Formula & Symmetry & Theory & Result \\
\hline
triclinic Cu$_{2}$ZnSiSSe$_{3}$ & P1 & DFT (r2SCAN) & cell volume V 162.3 Å³; number of formula units Z 1 \\
alpha-cristobalite silica & - & SevenNet-0 (machine-learned potential) & unit cell volume 184.3 Å³; number of atoms in the cell 12; volume per atom 15.36 Å³ \\